Compound	Symmetry	Case	Theory	Remark	Result
(001) monoclinic AgB4O6F surface	C2, monoclinic	outermost layer O, subsurface BO, from the bulk band edges	DFT (r2SCAN)	-	surface electron affinity 2.28 eV
triclinic La3In3Se2S4	P1, triclinic	-	SOGGA	-	energy of formation -1.30 eV/atom
hexagonal Sc-Mg-In compound ScMgIn	P6_3/mmc, hexagonal	-	DFT (r2SCAN)	-	interband ε2 (0.5 eV) 40; interband ε2 (0.75 eV) 42; interband ε2 (1 eV) 33; interband ε2 (1.25 eV) 24; interband ε2 (1.5 eV) 24; interband ε2 (2 eV) 12
CaMg9Zn2	I41/amd	-	DFT (r2SCAN)	-	shear modulus 29.6 GPa; Young's modulus 71.3 GPa; Poisson ratio 0.21; density 2.39 g/cm³; hydrostatic bulk modulus 40.5 GPa; universal anisotropy index 0.02
orthorhombic YTeBr	Pmmn, orthorhombic	+1% biaxial strain in the (001) plane	HSE06+D3	-	lowest optical phonon at the zone centre (negative if imaginary) 48.93 cm⁻¹
monoclinic Sc-Zr-Co compound Sc4ZrCo	C2/m, monoclinic	-	DFT (r2SCAN)	-	resistivity times mean free path along worst axis 26.5 ×10⁻¹⁶ Ω m²; spin polarisation of current 9 %
tetragonal Ca-Ta-Ni-Pd compound Ca2Ta2Ni11Pd	I4/mmm, tetragonal	-	BEEF-vdW	-	density of states within about 0.4 eV of the Fermi level 0.845 states/eV per atom
FeSc2NpO8	Cmmm	-	r²SCAN+U shifted to the HSE06 gap	-	calculated onset above band gap 0.10 eV; onset of direct absorption at 10 per μm 3.38 eV; direct absorption at 589 nm 0.00 per μm; efficiency of an ideal solar cell 0.5 μm thick by direct absorption 10.3 %
Ti6AuZn	Pm-3	-	DFT (r2SCAN)	-	states at the Fermi level per eV per atom of its element (Ti 3d) 1.24; states at the Fermi level per eV per atom of its element (Au 5d) 0.12; states at the Fermi level per eV per atom of its element (Zn 3d) 0.038
(01-18) rhombohedral Dy-Hg compound Dy2Hg3 surface	R-3m, rhombohedral	-	DFT (r2SCAN)	-	surface energy 0.95 J/m2
CaIn	I4/mmm	-	DFT (r2SCAN)	-	plasma energy (a) 3.0 eV; plasma energy (c) 5.7 eV
Ti6Mn3Al2Tl	Cmmm	-	hybrid DFT (HSE06)	-	calculated band gap 0.00 eV
Ta5VRu4	P4/mmm	-	DFT (r2SCAN)	-	volume 15.7 Å³/atom
melt-quenched amorphous SnInSiGaOx (Sn:In:Si:Ga = 56:20:15:9)	-	-	r²SCAN+rVV10	a learned potential made the glass	harmonic heat capacity (100 K) 0.166 J/(g K); harmonic heat capacity (150 K) 0.248 J/(g K); harmonic heat capacity (200 K) 0.314 J/(g K); harmonic heat capacity (250 K) 0.364 J/(g K); harmonic heat capacity (300 K) 0.401 J/(g K); harmonic heat capacity (400 K) 0.451 J/(g K)
SmAgPb	P63mc	-	DFT (r2SCAN)	-	wavelength (dip in reflectance) 430 nm; reflectance (dip in reflectance) 47 %
CsBaPaS4	I4mm	-	r²SCAN with spin–orbit coupling	-	r2SCAN gap with the coupling 1.53 eV
orthorhombic Eu2CrO3 (europium chromium oxide)	Immm, orthorhombic	-	hybrid DFT (HSE06)	-	calculated band gap 0.71 eV
monoclinic Ca3Zn3Si (calcium zinc silicide)	C2/m, monoclinic	-	DFT (r2SCAN)	-	width of hyperbolic range 0.00 eV; mean interband ε2 from 800 to 2500 nm 27
triclinic C10H16Cu3N10Zn	P-1, triclinic	-	r²SCAN+rVV10 shifted to the HSE06 gap	-	refractive index at long wavelengths 1.70; electronic permittivity 2.88; refractive index at 589 nm 1.72; birefringence at long wavelengths 0.076; birefringence at 589 nm 0.079; Abbe number 36
tetragonal LuCr2Si2 (lutetium chromium silicide)	I4/mmm, tetragonal	-	DFT (r2SCAN)	-	shear modulus 67.8 GPa; Young's modulus 167 GPa; Poisson ratio 0.23; density 6.85 g/cm³; hydrostatic bulk modulus 104 GPa; universal anisotropy index 0.62
(10-14) α-NaFeO2-type SrHfN2 surface	R-3m, rhombohedral	outermost layer N, subsurface SrHf	DFT (r2SCAN)	-	surface energy 0.82 J/m2
monoclinic Na3Mg2WO6 (sodium magnesium tungsten oxide)	C2/m, monoclinic	-	hybrid DFT (HSE06)	-	calculated least direct gap 1.86 eV
monoclinic MnSbSe4	C2/m, monoclinic	-	r²SCAN+rVV10	-	bulk modulus 36 GPa
monoclinic C10H18Al2N2O12	C2, monoclinic	-	r²SCAN+rVV10	-	nearest neighbours (H–O) 0.97 Å; nearest neighbours (H–C) 1.09 Å; nearest neighbours (C–O) 1.24 Å; nearest neighbours (N–C) 1.48 Å; nearest neighbours (Al–O) 1.84 Å
skutterudite RhSb3	-	-	r²SCAN, corrected for spin-orbit coupling	-	calculated band gap 0.00 eV
GaF3	Cmcm	at 300 K	DFT (r2SCAN)	-	lattice thermal conductivity (a) 5.4 W/(m K); lattice thermal conductivity (b) 4.6 W/(m K); lattice thermal conductivity (c) 6.9 W/(m K)
Ba3Al2Se6	C2/c	(010) surface, ending in Ba over 2 Se	r²SCAN+rVV10	-	surface energy 0.54 J/m2
6H-Ba3CeRu2O9	-	-	DFT (r2SCAN)	has imaginary modes	most imaginary phonon frequency -507 cm-1
orthorhombic La-Ni-In compound LaNi4In	Cmmm, orthorhombic	-	DFT (r2SCAN)	-	nearest neighbours (Ni–Ni) 2.48 Å; nearest neighbours (Ni–In) 2.59 Å; nearest neighbours (La–Ni) 2.76 Å
cubic LiLuPdGe (lithium lutetium palladium germanide)	F-43m, cubic	-	DFT-PBEsol	doubtful	mean electronic relative permittivity 22.34; long-wavelength refractive index (mean over directions) 4.727
monoclinic Sr2RuSbO6	P2_1/c, monoclinic	-	hybrid DFT (HSE06)	-	calculated least direct gap 2.01 eV
orthorhombic ThTeS	Pnma, orthorhombic	-	r²SCAN+rVV10	-	energy of formation -1.98 eV/atom